Simulation summary

Crystal, Space group, Functional, Result, observed
RbV2OTe2, P4/mmm, r2SCAN+rVV10, shear modulus μ 33.2 GPa; modulus of elasticity 82 GPa, -
SnS2, "P42/nmc, tetragonal", r2SCAN, density 3.73 g/cm3; E_coh 3.46 eV/atom, "SnS2 (P-3m1): cohesive energy 3.49 eV per atom (heats of formation); SnS2 (berndtite, P-3m1): density 4.5 g/cm³ (synthetic)"